DFT results

Ba2Pt3CuSn4 (space group P-4m2) by r2SCAN meta-GGA -> Cu–Sn nearest-neighbor distance 2.70 Å, Pt–Sn nearest-neighbor distance 2.70 Å, Ba–Pt nearest-neighbor distance 3.52 Å
orthorhombic Y6Al2Sb (space group Immm) by r2SCAN meta-GGA -> closest Al–Al contact distance 2.60 Å, Y–Al nearest-neighbor distance 2.98 Å, Y–Sb nearest-neighbor distance 3.23 Å
LaFeSb2 (space group Pmma) by r2SCAN meta-GGA -> closest Fe–Fe contact distance 2.59 Å, Fe–Sb nearest-neighbor distance 2.68 Å, closest Sb–Sb contact distance 3.04 Å, La–Sb nearest-neighbor distance 3.25 Å
Tl5NbS4Cl2 (space group Amm2) by r2SCAN+rVV10 -> Nb–S nearest-neighbor distance 2.27 Å, Tl–S nearest-neighbor distance 3.03 Å, Tl–Cl nearest-neighbor distance 3.04 Å
monoclinic Tl3CaPu2S6 (space group C2/m) by r2SCAN+rVV10 -> Pu–S nearest-neighbor distance 2.73 Å, Ca–S nearest-neighbor distance 2.82 Å, Tl–S nearest-neighbor distance 3.18 Å
trigonal CaScCu2Ge2 (space group P-3m1) by r2SCAN meta-GGA -> Cu–Ge nearest-neighbor distance 2.44 Å, Sc–Cu nearest-neighbor distance 2.79 Å, Ca–Ge nearest-neighbor distance 3.17 Å
tetragonal Ho4Si2O7S3 (space group I41/amd) by r2SCAN meta-GGA -> Si–O nearest-neighbor distance 1.62 Å, Ho–O nearest-neighbor distance 2.26 Å, Ho–S nearest-neighbor distance 2.75 Å
monoclinic Na4PdTi3S8 (space group Pm) by r2SCAN meta-GGA -> Ti–S nearest-neighbor distance 2.41 Å, Pd–S nearest-neighbor distance 2.50 Å, Na–S nearest-neighbor distance 2.76 Å
tetragonal SrMg4Ag5 (space group P4/mmm) by r2SCAN meta-GGA -> Mg–Ag nearest-neighbor distance 2.83 Å, Sr–Ag nearest-neighbor distance 3.35 Å
EuCoP2O7 (space group P-1) by r2SCAN+U -> P–O nearest-neighbor distance 1.50 Å, Co–O nearest-neighbor distance 2.05 Å, Eu–O nearest-neighbor distance 2.49 Å
orthorhombic KCN (potassium cyanide) (space group Pmmn) by r2SCAN meta-GGA -> C–N nearest-neighbor distance 1.17 Å, K–N nearest-neighbor distance 2.85 Å
tetragonal Ba2AgIn4Ga3 (space group P-4m2) by r2SCAN meta-GGA -> In–Ga nearest-neighbor distance 2.74 Å, Ag–In nearest-neighbor distance 2.80 Å, Ba–Ga nearest-neighbor distance 3.63 Å
orthorhombic Cs3BiO4 (space group Imm2) by r2SCAN+rVV10 -> Bi–O nearest-neighbor distance 1.99 Å, Cs–O nearest-neighbor distance 2.70 Å
Li2Nd2Si3 (space group Cmcm) by r2SCAN meta-GGA -> closest Si–Si contact distance 2.37 Å, closest Li–Li contact distance 2.59 Å, Li–Si nearest-neighbor distance 2.60 Å, Nd–Si nearest-neighbor distance 3.10 Å, Li–Nd nearest-neighbor distance 3.11 Å
rhombohedral Zn2CoWO6 (space group R3) by r2SCAN+U -> W–O nearest-neighbor distance 1.86 Å, Zn–O nearest-neighbor distance 1.91 Å, Co–O nearest-neighbor distance 2.05 Å
monoclinic Mg2Pd3As2 (space group C2/m) by r2SCAN meta-GGA -> Pd–As nearest-neighbor distance 2.47 Å, Mg–Pd nearest-neighbor distance 2.80 Å
Y2RhB10 (space group Pbam) by r2SCAN meta-GGA -> closest B–B contact distance 1.65 Å, Rh–B nearest-neighbor distance 2.19 Å, Y–B nearest-neighbor distance 2.86 Å
RhIr2B2 (space group P21/m) by r2SCAN meta-GGA -> Rh–B nearest-neighbor distance 2.11 Å, closest B–B contact distance 2.14 Å, Ir–B nearest-neighbor distance 2.16 Å
Mn(H2PO4)2·4H2O (space group P-1) by r2SCAN+U+rVV10 -> H–O nearest-neighbor distance 0.97 Å, P–O nearest-neighbor distance 1.50 Å, Mn–O nearest-neighbor distance 2.13 Å
La2Rh4AgSb3 (space group P-4m2) by r2SCAN meta-GGA -> Rh–Sb nearest-neighbor distance 2.53 Å, Rh–Ag nearest-neighbor distance 2.67 Å, La–Rh nearest-neighbor distance 3.31 Å
tetragonal RbScSe4 (space group P4/nbm) by r2SCAN+rVV10 -> closest Se–Se contact distance 2.40 Å, Sc–Se nearest-neighbor distance 2.85 Å, Rb–Se nearest-neighbor distance 3.49 Å
monoclinic NaPuO(AsO4) (space group C2/c) by r2SCAN+U -> As–O nearest-neighbor distance 1.69 Å, Pu–O nearest-neighbor distance 2.10 Å, Na–O nearest-neighbor distance 2.31 Å
rhombohedral Sc4PdCuGa2 (space group R-3m) by r2SCAN meta-GGA -> Sc–Ga nearest-neighbor distance 2.83 Å, Sc–Cu nearest-neighbor distance 2.85 Å, Sc–Pd nearest-neighbor distance 2.87 Å
monoclinic MnCO3 (manganous carbonate) (space group P2/c) by r2SCAN+U -> C–O nearest-neighbor distance 1.28 Å, Mn–O nearest-neighbor distance 2.16 Å